When Al₃Ba₂ (Immm) is calculated with r2SCAN, the states at the Fermi level per eV per atom of its element (Ba 5d) is 0.70 and the states at the Fermi level per eV per atom of its element (Al 3p) is 0.40.

When TcIr (P-6m2) is calculated with r2SCAN, the states at the Fermi level per eV per atom of its element (Tc 4d) is 0.79 and the states at the Fermi level per eV per atom of its element (Ir 5d) is 0.51.